[r2SCAN meta-GGA] Bi6 O20 P4 Sr1 [P-1, triclinic]: one-dimensional rms displacement of Sr atoms at 0 K = 0.042 Å, one-dimensional rms displacement of Bi atoms at 0 K = 0.033 Å, one-dimensional rms displacement of P atoms at 0 K = 0.041 Å, one-dimensional rms displacement of O atoms at 0 K = 0.061 Å
[r²SCAN+rVV10] C11H16N2O2SiW [P-1, triclinic]: atomization energy per atom with SOC = 4.71 eV/atom
[r²SCAN+rVV10] Cs4Ge3Br10 [I4/mmm]: ΔH_f = -1.3 eV/atom
[r2SCAN meta-GGA] Ga3 N4 Sc1 [Cm, monoclinic]: highest lattice vibrational frequency = 742 cm-1, maximum longitudinal phonon frequency at the Gamma point = 739 cm-1, average phonon frequency ⟨ω⟩ = 404 cm-1, Debye temperature from the mean lattice vibrational frequency = 774 K, max. phononic bandgap width = 106 cm-1, zero-point vibrational energy = 75.0 meV per atom
[r²SCAN shifted to the HSE06 gap] Ge1 O8 Sr1 V2 [P-3, trigonal]: E_onset (direct absorption, α = 1/μm) = 4.94 eV, calculated E_onset − E_g = 0.13 eV, E_onset (direct absorption, α = 10/μm) = 5.17 eV, linear absorption coefficient (direct transitions, 589 nm) = 0.00 per μm, photovoltaic efficiency limit of a 0.5 μm film from direct optical transitions = 0.0 %
[r2SCAN meta-GGA] Gd1 H8 Mg2 Mn1 [P-3m1, trigonal]: N_v at 300 K = 3.2e+20 cm⁻³, VB1–VB2 splitting in the spin channel of the VBM = 0.01 eV, separation of the valence-band edges of the two spin channels = 0.10 eV
[r²SCAN+U] Ba5 Co5 F1 O13 [Cc, monoclinic]: total magnetic moment per atom = 0.0 μB/atom
[r²SCAN+rVV10] CsKSnF4 [I4mm]: electron effective mass m* = 1.20 m_e
[r²SCAN+U] Fe1 Mg1 O10 Ti4 [Amm2, orthorhombic]: mean Fe spin moment together with the spin it induces in its surroundings = 4 μ_B
[GGA-PBEsol] A15 Zr3Sn [Pm-3n]: density of states N(E) averaged over approximately E_F ± 0.2 eV = 1.378 states/eV per atom, modulus of rigidity (Hill average) = 42.89 GPa, modulus of elasticity (Hill average) = 114.1 GPa, elastic stiffness constant C11 = 201.3 GPa, elastic stiffness constant C12 = 66.84 GPa, elastic stiffness constant C44 = 31.49 GPa
[r2SCAN meta-GGA] As2 Li8 Po1 [Immm, orthorhombic]: convex hull distance ΔE_hull = 36 meV per atom, energy of cohesion = 2.70 eV/atom, ρ = 3.67 g/cm3, formation energy per atom including spin-orbit coupling = -0.813 eV/atom
[r2SCAN meta-GGA] Co4 Mg1 Tb1 [F-43m, cubic], (111) surface, outermost layer a half-occupied layer of Co, subsurface Tb: workfunction = 2.7 eV
[r2SCAN meta-GGA] Cs2 O3 Pb1 [Cmcm, orthorhombic]: principal component of the electric field gradient at the cesium site = -5.93 ×10²¹ V/m², quadrupole asymmetry parameter for cesium = 0.29, modulus of the cesium nuclear quadrupole coupling e²Qq/h = 0.492 MHz, highest nuclear quadrupole resonance frequency of cesium = 0.104 MHz, principal component of the electric field gradient at the lead site = -15.8 ×10²¹ V/m², quadrupole asymmetry parameter for lead = 0.73
[r²SCAN with HSE06 band edges] Ca1 O5 Ti2 [Pbam, orthorhombic], Ca antisite on the Ti site, 4h site at (0.12, 0.64, 0.5), under the most favorable growth conditions for the defect: defect formation energy at the valence band maximum (q = +1) = 3.54 eV, defect formation energy at the valence band maximum (q = 0) = 4.66 eV, defect formation energy at the valence band maximum (q = -1) = 5.68 eV, defect formation energy at the valence band maximum (q = -2) = 7.09 eV
[r2SCAN meta-GGA] V3GaC [Pnma]: volume per atom = 12 Å³ per atom
[r2SCAN meta-GGA] Al1 La4 Ni1 [P21/m, monoclinic]: ρλ along the worst axis = 34.5 ×10⁻¹⁶ Ω m², transport spin polarization = 8 %
[r2SCAN meta-GGA] K2 O19 Si8 Zn2 [C2, monoclinic]: average QTAIM charge of K = 0.89 e, average QTAIM charge of Zn = 1.35 e, average QTAIM charge of Si = 3.35 e, average QTAIM charge of O = -1.65 e
[r2SCAN meta-GGA] Li1 Sn1 Tm1 [P63mc, hexagonal]: L* (CIELAB colour) = 77, a* (CIELAB colour) = 1, b* = 10, C*_ab = 10
[r2SCAN meta-GGA] Ag1 S4 Sc1 Sn1 [Imma, orthorhombic]: Froehlich coupling parameter of the electron polaron = 0.484, conduction-band polaron binding energy = 18 meV, electron effective mass including polaronic renormalisation = 0.23 m_e, Fröhlich α (holes) = 0.905, binding energy E_pol of a hole polaron = 34 meV, polaron-renormalised hole mass = 0.78 m_e
[r2SCAN meta-GGA] Al1 Cr3 Mg2 S8 [R-3m, rhombohedral]: ρ = 3.07 g/cm3, E_hull (compound itself excluded from the hull) = 1 meV per atom, energy of cohesion = 4.22 eV/atom
[r²SCAN+rVV10] Hg2CdZnBr8 [R3m]: ρ = 6.00 g/cm3, E_hull (compound itself excluded from the hull) = 34 meV per atom, energy of cohesion = 2.11 eV/atom
[r2SCAN meta-GGA] Cu1 In3 Mg3 Ni2 [P-62m, hexagonal]: real dielectric function ε_1(633 nm) = -0.04, imaginary dielectric function ε_2(633 nm) = 23
[GGA-PBEsol] Co2 Ir1 [P-6m2, hexagonal], (11-20) surface, film 7.8 angstroms in thickness (remark: not the ground state): workfunction = 4.7 eV
[r²SCAN with HSE06 band edges] largely disordered HfIr on amorphous Al2O3 with 2 O/nm² between them (remark: a learned potential made the glass; doubtful): Φ_Bp = 4.413 eV
[r2SCAN meta-GGA] Nb2 O7 Sn2 [C2/m, monoclinic]: Fröhlich α (holes) = 2.58, binding energy E_pol of a hole polaron = 135 meV, polaron-renormalised hole mass = 1.5 m_e, mean longitudinal optical phonon energy = 51 meV
[r2SCAN meta-GGA] SrTiPd2 [P4/mmm]: Sr 4d partial density of states at the Fermi level per eV per Sr atom = 0.50, Ti 3d partial density of states at the Fermi level per eV per Ti atom = 1.49, Pd 4d partial density of states at the Fermi level per eV per Pd atom = 0.18
[r2SCAN meta-GGA] Ag1 S3 Sc1 Sr1 [P21/m, monoclinic]: total (electronic + ionic) dielectric constant = 18
[r²SCAN+rVV10] glassy ZrO2–HfO2–La2O3 (64.6 mol% ZrO2, 32.8 mol% HfO2, 2.6 mol% La2O3) (remark: a learned potential made the glass): harmonic vibrational heat capacity per unit mass at 500 K = 0.434 J/(g K), harmonic vibrational heat capacity per unit mass at 600 K = 0.448 J/(g K)
[r²SCAN+U] Ba3 Cr1 O5 [I4/mcm, tetragonal]: K/μ = 2.03, longitudinal wave velocity = 4.72 km s⁻¹, v_t = 2.57 km s⁻¹, average sound velocity = 2.87 km s⁻¹, θ_Debye = 331 K, minimum lattice thermal conductivity = 0.82 W/(m·K)
[r2SCAN meta-GGA] Ca2AuZn4Si3 [P-4m2]: density of states N(E) averaged over approximately E_F ± 0.4 eV = 0.239 states/eV per atom
[HSE06 hybrid DFT] antiperovskite Ca3SnO, (110) surface, outermost layer a half-occupied layer of Ca, subsurface CaSnO, from the bulk band edges (remark: The ionisation energy lies outside the usual range, so it may be wrong): surface EA = 1.5 eV
[r2SCAN meta-GGA] MgO (magnesia) [R-3m, rhombohedral]: bulk modulus B_0 = 164 GPa [experiment: MgO (phase not stated): bulk modulus 163.9 GPa (single crystal, 173 K, from single-crystal elastic constants)]